First-principles data

We ran r²SCAN on LaScCu2Ge2 (#164) and found that its absolute value of the nuclear quadrupole coupling constant of scandium is 0.910 MHz, its highest zero-field quadrupole resonance frequency of the Sc nuclei is 0.195 MHz, its principal EFG component Vzz at the Cu site is 3.93 ×10²¹ V/m², its EFG asymmetry parameter η at the Cu site is 0.00, its absolute value of the nuclear quadrupole coupling constant of copper is 20.9 MHz and its highest zero-field quadrupole resonance frequency of the Cu nuclei is 10.4 MHz.
When CeSI (Pbca) is calculated with r²SCAN+rVV10, the absolute value of the nuclear quadrupole coupling constant of iodine is 239 MHz and the highest zero-field quadrupole resonance frequency of the I nuclei is 64.8 MHz.
When Cu2TiF8 (#12) is calculated with r²SCAN+U+rVV10, the absolute value of the nuclear quadrupole coupling constant of titanium is 17.8 MHz and the highest zero-field quadrupole resonance frequency of the Ti nuclei is 3.79 MHz.
When LaMg11Ni (C2/m) is calculated with r²SCAN, the absolute value of the nuclear quadrupole coupling constant of nickel is 4.60 MHz and the highest zero-field quadrupole resonance frequency of the Ni nuclei is 2.59 MHz.
When Ti2MoSi (#123) is calculated with r²SCAN, the absolute value of the nuclear quadrupole coupling constant of molybdenum is 2.60 MHz, the highest zero-field quadrupole resonance frequency of the Mo nuclei is 0.780 MHz, the principal EFG component Vzz at the Si site is 0.81 ×10²¹ V/m² and the EFG asymmetry parameter η at the Si site is 0.00.
When Y2MgZrN (#123) is calculated with r²SCAN, the absolute value of the nuclear quadrupole coupling constant of nitrogen is 0.546 MHz and the highest zero-field quadrupole resonance frequency of the N nuclei is 0.410 MHz.
When Zr3Ti2Ga3 (#193) is calculated with r²SCAN, the absolute value of the nuclear quadrupole coupling constant of titanium is 12.5 MHz, the highest zero-field quadrupole resonance frequency of the Ti nuclei is 2.69 MHz, the principal EFG component Vzz at the Ga site is 6.04 ×10²¹ V/m², the EFG asymmetry parameter η at the Ga site is 0.18, the absolute value of the nuclear quadrupole coupling constant of gallium is 25.0 MHz and the highest zero-field quadrupole resonance frequency of the Ga nuclei is 12.6 MHz.
We ran r²SCAN+rVV10 on AsSAt (#14) and found that its absolute value of the nuclear quadrupole coupling constant of sulfur is 27.7 MHz, its highest zero-field quadrupole resonance frequency of the S nuclei is 14.9 MHz, its principal EFG component Vzz at the At site is 170 ×10²¹ V/m² and its EFG asymmetry parameter η at the At site is 0.14.
We ran r²SCAN on Sr2CaPd9 (R-3m) and found that its absolute value of the nuclear quadrupole coupling constant of calcium is 3.00 MHz and its highest zero-field quadrupole resonance frequency of the Ca nuclei is 0.644 MHz.
When Hf3Ru2Zn (#123) is calculated with r²SCAN, the absolute value of the nuclear quadrupole coupling constant of zinc is 8.87 MHz and the highest zero-field quadrupole resonance frequency of the Zn nuclei is 2.66 MHz.
When HfNbFe2 (#123) is calculated with r²SCAN, the absolute value of the nuclear quadrupole coupling constant of niobium is 15.5 MHz, the highest zero-field quadrupole resonance frequency of the Nb nuclei is 2.51 MHz, the principal EFG component Vzz at the Fe site is -0.58 ×10²¹ V/m² and the EFG asymmetry parameter η at the Fe site is 0.89.
We ran r²SCAN on Sc3ZrNi (#12) and found that its absolute value of the nuclear quadrupole coupling constant of nickel is 7.18 MHz and its highest zero-field quadrupole resonance frequency of the Ni nuclei is 3.63 MHz.
We ran r²SCAN on NaLa3SiS7 (P63) and found that its absolute value of the nuclear quadrupole coupling constant of lanthanum is 39.1 MHz, its highest zero-field quadrupole resonance frequency of the La nuclei is 7.49 MHz, its principal EFG component Vzz at the Si site is -0.99 ×10²¹ V/m² and its EFG asymmetry parameter η at the Si site is 0.00.
When NOF (#19) is calculated with r²SCAN+rVV10, the absolute value of the nuclear quadrupole coupling constant of oxygen is 6.71 MHz, the highest zero-field quadrupole resonance frequency of the O nuclei is 1.83 MHz, the principal EFG component Vzz at the F site is 18.4 ×10²¹ V/m² and the EFG asymmetry parameter η at the F site is 0.30.
When C16H17NO5S (#2) is calculated with r²SCAN+rVV10, the absolute value of the nuclear quadrupole coupling constant of sulfur is 31.7 MHz and the highest zero-field quadrupole resonance frequency of the S nuclei is 16.1 MHz.
We ran r²SCAN on Zr2Pd3Au3 (R32) and found that its absolute value of the nuclear quadrupole coupling constant of palladium is 108 MHz and its highest zero-field quadrupole resonance frequency of the Pd nuclei is 32.3 MHz.
We ran r²SCAN on SrAu2(SO4)4 (#12) and found that its absolute value of the nuclear quadrupole coupling constant of sulfur is 7.86 MHz and its highest zero-field quadrupole resonance frequency of the S nuclei is 4.31 MHz.
We ran r²SCAN on BaPd2BiAs (P21/m) and found that its absolute value of the nuclear quadrupole coupling constant of bismuth is 252 MHz, its highest zero-field quadrupole resonance frequency of the Bi nuclei is 41.9 MHz, its principal EFG component Vzz at the As site is -13.0 ×10²¹ V/m², its EFG asymmetry parameter η at the As site is 0.21, its absolute value of the nuclear quadrupole coupling constant of arsenic is 97.8 MHz and its highest zero-field quadrupole resonance frequency of the As nuclei is 49.3 MHz.
When Sr3N (#193) is calculated with r²SCAN+rVV10, the absolute value of the nuclear quadrupole coupling constant of nitrogen is 1.20 MHz and the highest zero-field quadrupole resonance frequency of the N nuclei is 0.900 MHz.
We ran r²SCAN on AcGaRuO6 (P-31c) and found that its absolute value of the nuclear quadrupole coupling constant of oxygen is 4.06 MHz and its highest zero-field quadrupole resonance frequency of the O nuclei is 1.20 MHz.
When ScHf2NiCu2Al3 (Amm2) is calculated with r²SCAN, the absolute value of the nuclear quadrupole coupling constant of hafnium is 1252 MHz, the highest zero-field quadrupole resonance frequency of the Hf nuclei is 264 MHz, the principal EFG component Vzz at the Ni site is -2.92 ×10²¹ V/m², the EFG asymmetry parameter η at the Ni site is 0.29, the absolute value of the nuclear quadrupole coupling constant of nickel is 11.4 MHz and the highest zero-field quadrupole resonance frequency of the Ni nuclei is 5.80 MHz.
When Ba2IClF2 (P4mm) is calculated with r²SCAN+rVV10, the absolute value of the nuclear quadrupole coupling constant of chlorine is 5.26 MHz, the highest zero-field quadrupole resonance frequency of the Cl nuclei is 2.63 MHz, the principal EFG component Vzz at the F site is 0.65 ×10²¹ V/m² and the EFG asymmetry parameter η at the F site is 0.36.
When RbLa2CuSe3S (#63) is calculated with r²SCAN+rVV10, the absolute value of the nuclear quadrupole coupling constant of lanthanum is 8.59 MHz, the highest zero-field quadrupole resonance frequency of the La nuclei is 1.69 MHz, the principal EFG component Vzz at the Cu site is -2.17 ×10²¹ V/m², the EFG asymmetry parameter η at the Cu site is 0.77, the absolute value of the nuclear quadrupole coupling constant of copper is 11.6 MHz and the highest zero-field quadrupole resonance frequency of the Cu nuclei is 6.33 MHz.
We ran r²SCAN on SrRuGa (#129) and found that its absolute value of the nuclear quadrupole coupling constant of ruthenium is 96.8 MHz, its highest zero-field quadrupole resonance frequency of the Ru nuclei is 29.1 MHz, its principal EFG component Vzz at the Ga site is 8.96 ×10²¹ V/m², its EFG asymmetry parameter η at the Ga site is 0.00, its absolute value of the nuclear quadrupole coupling constant of gallium is 37.1 MHz and its highest zero-field quadrupole resonance frequency of the Ga nuclei is 18.5 MHz.